Sc4Sb3As in Cmmm; r2SCAN meta-GGA; mean Bader basin volume (Sc) 12.0 Å³; mean Bader basin volume (Sb) 37.5 Å³; mean Bader basin volume (As) 33.0 Å³
Rb2PdBrCl3 in Amm2; r²SCAN+rVV10; mean Bader basin volume (Rb) 27.0 Å³; mean Bader basin volume (Pd) 22.7 Å³; mean Bader basin volume (Br) 37.5 Å³; mean Bader basin volume (Cl) 31.5 Å³
NbVPd2 in No. 123; r2SCAN meta-GGA; mean Bader basin volume (Nb) 14.4 Å³; mean Bader basin volume (V) 11.0 Å³; mean Bader basin volume (Pd) 17.9 Å³
ZrPd8Zn2 in C2/m; r2SCAN meta-GGA; mean Bader basin volume (Zr) 12.3 Å³; mean Bader basin volume (Pd) 16.4 Å³; mean Bader basin volume (Zn) 11.5 Å³
Tl3SnBr6 in R-3; r²SCAN+rVV10; mean Bader basin volume (Tl) 34.2 Å³; mean Bader basin volume (Sn) 18.5 Å³; mean Bader basin volume (Br) 37.8 Å³
CaAl2O4 in P63; r2SCAN meta-GGA; mean Bader basin volume (Ca) 12.7 Å³; mean Bader basin volume (Al) 3.5 Å³; mean Bader basin volume (O) 17.4 Å³
YPt3Zn2 in P63/mmc; r2SCAN meta-GGA; mean Bader basin volume (Y) 13.9 Å³; mean Bader basin volume (Pt) 21.2 Å³; mean Bader basin volume (Zn) 12.0 Å³
Ta2FePt9 in No. 123; r2SCAN meta-GGA; mean Bader basin volume (Ta) 11.6 Å³; mean Bader basin volume (Fe) 10.3 Å³; mean Bader basin volume (Pt) 16.8 Å³